Formula	Symmetry	Theory	Result
Ag2Au4Zn3	C2/m	DFT-r2SCAN	Ag 4d PDOS at EF (states/eV/Ag atom) 0.035; Au 5d PDOS at EF (states/eV/Au atom) 0.054; Zn 3d PDOS at EF (states/eV/Zn atom) 0.005
AuZn2Ga8	C2/m	DFT-r2SCAN	Au 5d PDOS at EF (states/eV/Au atom) 0.076; Zn 3d PDOS at EF (states/eV/Zn atom) 0.008; Ga 4s PDOS at EF (states/eV/Ga atom) 0.074; Ga 4p PDOS at EF (states/eV/Ga atom) 0.26